Calculated properties

Formula & Symmetry & Case & Theory & Remark & Seebeck coefficient at 600 K (doping 1e+18 per cm³) [μV/K] & Seebeck coefficient at 600 K (doping 1e+19 per cm³) [μV/K] & Seebeck coefficient at 600 K (doping 1e+20 per cm³) [μV/K] & Seebeck coefficient at 600 K (doping 1e+21 per cm³) [μV/K] \\
\hline
CaZnAs & C2/m & holes & r2SCAN+SOC & The undoped crystal's own electrons and holes change the coefficient by 10 μV/K or more up to 10¹⁸ per cm³ at 600 K and up to 10¹⁹ at 900 K, and the second set's often at heavier doping and lower temperature too. Those values hang on the gap, and on giving electrons and holes the same relaxation time. r2SCAN usually makes a gap too narrow. HSE06 gives these bands a gap of 0.77 eV & 539 & 374 & 189 & 62 \\